Computed values

1. Ta3Mo2Bi2 (I4/mmm): r2SCAN volume of the conventional unit cell 296.9 Å³, number of atoms in the cell 14, volume per atom 21.21 Å³
2. stannite Cu$_{2}$HgSiTe$_{4}$: r2SCAN cell volume 448.1 Å³, number of formula units Z 2
3. Cd1 In4 O8 Zn1 (F$\bar{4}$3m, no. 216): PBEsol unit cell volume (56 atoms) 741.2 Å³
4. mercury selenide (P3$_{2}$21, no. 154): HSE06 unit cell volume 176.8 Å³, number of atoms in the cell 6, volume per atom 29.47 Å³
5. Ti6Nb3Au (P21/m): r2SCAN unit cell volume (20 atoms) 347.0 Å³
6. Li3 N3 Sr1 V1 (R$\bar{3}$, no. 148): r2SCAN unit cell volume (hexagonal axes, Z = 6) 577.9 Å³
7. F2 Rb1 (I4/mmm, no. 139): r²SCAN+SOC conventional cell volume 111.9 Å³, number of atoms in the cell 6
8. Cr1 Cu1 Fe1 Ga1 (P4mm, no. 99): PBE unit cell volume 52.52 Å³, number of formula units Z 1
9. Mo3 Te3 Tl1 (P6$_{3}$/m, no. 176): PBE cell volume (14 atoms) 386.1 Å³
10. Co4 Ge1 Si3 (Pm, no. 6): PBEsol unit cell volume 93.07 Å³, number of formula units Z 1, volume per atom 11.63 Å³
11. Cs3 O1 Sb1 Se3 (Cmc2$_{1}$, no. 36): r²SCAN+rVV10 volume of the conventional unit cell 1143 Å³, number of atoms in the cell 32, volume per atom 35.73 Å³
12. O5 V1 W1 (Pmn2$_{1}$, no. 31): CHGNet 0.3.0 (machine-learned potential) volume of the conventional unit cell 188.2 Å³, number of formula units Z 2
13. dhcp aluminum: PBEsol conventional cell volume (4 atoms) 65.19 Å³, volume per atom 16.30 Å³
14. Ga3Al2P4Sb (C2): HSE06 unit cell volume (20 atoms) 438.7 Å³
15. Ru1 Si2 (Fm$\bar{3}$m, no. 225): WC unit-cell volume (Z = 4) 182.2 Å³
16. Nb15 O64 Sr24 Te1 (R3m, no. 160): r2SCAN unit cell volume (hexagonal axes) 4902 Å³, number of formula units Z 3
17. C$_{2}$H$_{6}$CoO$_{6}$ (P2$_{1}$/c, no. 14): r²SCAN+U+rVV10 conventional cell volume 551.4 Å³, number of formula units Z 4, volume per atom 9.190 Å³
18. Cl6 Fe2 Sn1 (C2/m, no. 12): r²SCAN+U conventional cell volume (18 atoms) 439.9 Å³, volume per atom 24.44 Å³
19. dysprosium oxysulfide (P$\bar{3}$m1, no. 164): PBEsol volume of the conventional unit cell 79.44 Å³, number of atoms in the cell 5, volume per atom 15.89 Å³
20. iridium diselenide (P4$_{2}$/mnm, no. 136): LDA unit-cell volume (6 atoms) 121.2 Å³
21. indium monosulfide (P6$_{3}$/mmc, no. 194): PBEsol unit cell volume 87.48 Å³, number of formula units Z 2, volume per atom 21.87 Å³
22. Al2 Bi1 In1 P2 (I$\bar{4}$m2, no. 119): r2SCAN unit-cell volume 307.5 Å³, number of atoms in the cell 12
23. HgMg2ZnSeTe3 (Amm2): HSE06 cell volume V 498.2 Å³, number of formula units Z 2
24. Al5AsSb4 (Imm2): r2SCAN volume of the conventional unit cell (20 atoms) 562.1 Å³
25. Cu4 O8 Pt3 Zn1 (C2/m, no. 12): r²SCAN+U unit-cell volume (Z = 2) 374.7 Å³
26. CaZnO2 (Cmmm): LDA volume of the conventional unit cell 233.3 Å³, number of atoms in the cell 16
27. La3 S6 Y1 (P3m1, no. 156): SCAN0 volume of the conventional unit cell (10 atoms) 258.3 Å³
28. TaVPd2 (P4mm): r2SCAN volume of the unit cell 61.09 Å³, number of formula units Z 1
29. Co2 Fe3 Ir3 (Pmmm, no. 47): r2SCAN volume of the unit cell 104.4 Å³, number of atoms in the cell 8
30. La3 O1 Sn1 (Imm2, no. 44): BLYP unit cell volume (10 atoms) 299.5 Å³
31. CoNiFe (Imm2): r2SCAN unit cell volume (6 atoms) 66.30 Å³
32. LiRhS2 (P-3m1): r2SCAN cell volume (Z = 1) 62.84 Å³, volume per atom 15.71 Å³